{"compound": "Ga2PtZr2", "space_group": "P4/mbm, tetragonal", "method": "MACE-MPA-0 (machine-learned potential)", "volume of the unit cell [Å³]": 180.4, "number of formula units Z": 2}